At the LDA level, orthorhombic Zr6Se3S (Amm2) (remark: doubtful: it includes the strain energy of another functional's geometry) shows a formation energy referenced to the I4/mmm phases of Zr3Se2 and Zr3S2 of 10.25 meV/atom.